{"formula": "RhIn26N27", "sg": "F-43m, No. 216", "xc": "r²SCANh", "cell volume [Å³]": 3329, "number of atoms in the cell": 216}
{"formula": "EuI3O9", "sg": "P2_1/c, No. 14", "xc": "HSE06", "cell volume V (Z = 4) [Å³]": 831.6}
{"formula": "Zn2GaO2N", "sg": "P63mc", "xc": "r²SCAN+rVV10", "conventional cell volume [Å³]": 139.1, "number of formula units Z": 2, "volume per atom [Å³]": 11.59}
{"formula": "Rh6TiHf", "sg": "P4/mmm, No. 123", "xc": "PBEsol", "unit-cell volume [Å³]": 114.0, "number of atoms in the cell": 8}
{"formula": "MgAl10O16", "sg": "R3m", "xc": "r2SCAN", "volume of the unit cell (hexagonal axes, 81 atoms) [Å³]": 752.5}
{"formula": "ZnCu4Mg", "sg": "F-43m, No. 216", "xc": "PBEsol", "volume of the unit cell [Å³]": 317.5, "number of formula units Z": 4}
{"formula": "orthorhombic perovskite barium titanate", "xc": "PBE", "unit cell volume (10 atoms) [Å³]": 134.9, "volume per atom [Å³]": 13.49}
{"formula": "AlGaIn2P4", "sg": "Fmm2, No. 42", "xc": "PET-OMat-S+D3(BJ) (machine-learned potential)", "volume of the unit cell [Å³]": 1452, "number of formula units Z": 8}
{"formula": "Zr3Mg3N", "sg": "Fd-3m, No. 227", "xc": "r²SCAN+rVV10", "cell volume V [Å³]": 2075, "number of atoms in the cell": 112, "volume per atom [Å³]": 18.53}
{"formula": "ZnMnGe", "sg": "P4/nmm, No. 129", "xc": "HISS", "remark": "not the ground state", "volume of the unit cell [Å³]": 103.3, "number of formula units Z": 2, "volume per atom [Å³]": 17.21}
{"formula": "In6AlAs6Bi", "sg": "R3m", "xc": "r2SCAN", "unit cell volume (hexagonal axes) [Å³]": 1217, "number of formula units Z": 3}
{"formula": "CuPt-ordered In2AsSb", "sg": "R3m, No. 160", "xc": "PET-OMAD-S (machine-learned potential)", "volume of the conventional unit cell (hexagonal axes, 12 atoms) [Å³]": 376.7}
{"formula": "Cu2SnTe3", "sg": "Cc", "xc": "r2SCAN", "volume of the conventional unit cell (24 atoms) [Å³]": 689.2, "volume per atom [Å³]": 28.71}
{"formula": "GeSiCSn", "sg": "P3m1", "xc": "PET-OMat-S (machine-learned potential)", "volume of the conventional unit cell [Å³]": 75.98, "number of formula units Z": 1}
{"formula": "AgBaPO4", "sg": "P-42c, No. 112", "xc": "vdW-DF-C09", "volume of the unit cell (14 atoms) [Å³]": 270.0}
{"formula": "SrCd6Zn4", "sg": "P-6m2", "xc": "MS-B86bl", "volume of the conventional unit cell (11 atoms) [Å³]": 231.3, "volume per atom [Å³]": 21.02}